Within DFT-r2SCAN, orthorhombic Ge4HfMn3Nb (#42) (remark: another spin order may be lower) is found to have a net magnetic moment of 6.28 μB per formula unit.
La4NiOs7 (R-3m) was studied in DFT-r2SCAN, where its magnetic moment per formula unit equals 0.00 μB.
Within DFT-r2SCAN, monoclinic Be2MgSe3 (#9) is found to have a total magnetic moment of 0.00 μB/formula unit.
cubic Mn2SbTi (#225) was studied in BEEF-vdW, where its magnetic moment equals 0.96 μB/formula unit.
Within DFT (LDA), tetragonal Co4F3Li3O4 (#139) (remark: another spin order may be lower) is found to have a total magnetic moment of 11.70 μB per formula unit.
monoclinic AgF7TiTl (#4) was studied in r2SCAN+U, where its magnetic moment per formula unit equals 0.00 μB.
Within DFT-HSE06, orthorhombic MgS2Zn (#33) is found to have a net magnetisation of 0.00 μB per formula unit.
Within r2SCAN+rVV10, Zn3ZrS5 (P3m1) is found to have a total magnetic moment of 0.00 μB per formula unit.
Within optB86b-vdW, double perovskite Cs2AgInBr6 (Fm-3m) is found to have a total magnetic moment of 0.00 μB per formula unit.
Sr2MgHfO5 (Ima2) was studied in DFT-r2SCAN, where its net magnetic moment equals 0.00 μB per formula unit.
cubic AlCoCuIr (#216) was studied in HSE03 (remark: another spin order may be lower), where its total magnetic moment per formula unit equals 1.73 μB.
cubic Co3Fe4Ni (#229) was studied in LDA (VWN), where its total magnetic moment per formula unit equals 16.67 Bohr magnetons.
tetragonal NbOTe (#129) was studied in r2SCAN+rVV10, where its magnetic moment equals 0.00 μB per formula unit.
Within DFT-r2SCAN, trigonal CdCoFe (#156) (remark: another spin order may be lower) is found to have a magnetic moment per formula unit of 4.44 μB.
alpha-AlLiO4Si (#146) was studied in PBE0, where its net moment equals 0.00 μB/formula unit.
monoclinic Ag3As5Ru2 (#12) was studied in r2SCAN+rVV10, where its total spin moment per formula unit equals 0.00 μB.
Within r2SCAN+U, monoclinic FeO6Pd2 (#3) (remark: the magnetic order is undecided) is found to have a magnetic moment of 0.95 μB per formula unit.
Within DFT-PBEsol, full-Heusler Co2SnTi is found to have a total magnetic moment of 1.98 μB/formula unit.
EuSe2 (I4/mcm) was studied in DFT-PBE, where its magnetic moment equals 7.0 μB/formula unit.
orthorhombic Ge2Pb2Tm5 (#64) was studied in DFT-r2SCAN (remark: 4f moments left out), where its net magnetic moment equals 0.00 μB/formula unit.
CuCoP2O7 (P1) was studied in r2SCAN+U, where its total spin moment equals 0.00 μB per formula unit.
Within DFT (LDA), tetragonal Fe3Ni5Pt2 (#123) (remark: another spin order may be lower) is found to have a net magnetic moment of 11.11 μB per formula unit.
Within r2SCAN+rVV10, hexagonal InSe2Ta (#187) is found to have a net moment of 0.00 μB/formula unit.
Within DFT-r2SCAN, tetragonal Au2InY2 (#127) is found to have a total spin moment of 0.00 μB per formula unit.